{"compound": "BeFe₂Hf", "space_group": "I4/mmm", "method": "DFT-r2SCAN", "conventional cell volume [Å³]": 104.1, "number of formula units Z": 2, "volume per atom [Å³]": 13.01}
{"compound": "Sn₂Rh₃CoSc₂", "space_group": "Fmmm", "method": "r²SCAN+rVV10", "conventional cell volume [Å³]": 509.8, "number of atoms in the cell": 32, "volume per atom [Å³]": 15.93}
{"compound": "Al₂Mg₆O₉", "space_group": "P-31m", "method": "r²SCANh", "conventional cell volume [Å³]": 155.7, "number of formula units Z": 1}
{"compound": "ZnBa₂TeO₆", "space_group": "Fm-3m", "method": "DFT-r2SCAN", "conventional cell volume (40 atoms) [Å³]": 540.9}
{"compound": "ordered Rb₂Zr₀.₅Ti₀.₅Sb₂", "space_group": "I222", "method": "DFT-PBEsol", "conventional cell volume [Å³]": 816.1, "number of atoms in the cell": 20}
{"compound": "magnetite (iron(II,III) oxide)", "method": "r²SCAN+D3", "remark": "D3 may have made this false", "conventional cell volume [Å³]": 579.0, "number of atoms in the cell": 56}
{"compound": "IrMnTe", "space_group": "F-43m", "method": "DFT-HSE06", "conventional cell volume [Å³]": 234.5, "number of formula units Z": 4, "volume per atom [Å³]": 19.54}
{"compound": "Fe₈LaSr₇O₂₄", "space_group": "Pm-3m", "method": "r²SCAN+U", "conventional cell volume [Å³]": 460.0, "number of formula units Z": 1}
{"compound": "CsI", "space_group": "P-6m2", "method": "DFT-PBE", "conventional cell volume (20 atoms) [Å³]": 5185}
{"compound": "MoCs₂C₂O₄S₅", "space_group": "Pna2₁", "method": "DFT-r2SCAN", "conventional cell volume (56 atoms) [Å³]": 1285}
{"compound": "HfNiLu₂O₆", "space_group": "P2₁/c", "method": "r²SCAN+U", "conventional cell volume (20 atoms) [Å³]": 234.0}
{"compound": "CuCo₂", "space_group": "I4/mmm", "method": "DFT-PBE", "conventional cell volume (Z = 2) [Å³]": 67.72}
{"compound": "PaMg2", "space_group": "I4/mmm", "method": "DFT-r2SCAN", "conventional cell volume [Å³]": 141.2, "number of atoms in the cell": 6, "volume per atom [Å³]": 23.53}
{"compound": "AgLi₂Br₃", "space_group": "C2/m", "method": "PBE+D3", "conventional cell volume [Å³]": 527.9, "number of atoms in the cell": 24, "volume per atom [Å³]": 22.00}
{"compound": "V₂NbC", "space_group": "Cmmm", "method": "DFT-r2SCAN", "conventional cell volume [Å³]": 101.8, "number of atoms in the cell": 8, "volume per atom [Å³]": 12.73}
{"compound": "BaAu2SnSe4", "space_group": "P422", "method": "DFT-r2SCAN", "conventional cell volume [Å³]": 461.6, "number of atoms in the cell": 16, "volume per atom [Å³]": 28.85}